Task: estimate the DFT (r2SCAN) result for Al<sub>2</sub>Au<sub>2</sub>Th (P4/nmm).
Answer: K<sub>0</sub> 126 GPa